{"compound": "rhombohedral ordered AlAs0.5P0.5", "space_group": "R3m", "method": "PBEsol", "volume of the conventional unit cell (hexagonal axes) [Å³]": 259.9, "number of atoms in the cell": 12, "volume per atom [Å³]": 21.66}
{"compound": "tetragonal Co2Cu", "space_group": "I4/mcm", "method": "PBEsol", "volume of the unit cell (Z = 4) [Å³]": 137.0, "volume per atom [Å³]": 11.42}
{"compound": "grattarolaite (Fe3O7P)", "space_group": "R3m", "method": "PBEsol", "remark": "not the ground state", "cell volume (hexagonal axes) [Å³]": 388.1, "number of atoms in the cell": 33, "volume per atom [Å³]": 11.76}
{"compound": "V4Co4SiGe3", "space_group": "P-43m", "method": "LDA", "cell volume [Å³]": 156.0, "number of atoms in the cell": 12, "volume per atom [Å³]": 13.00}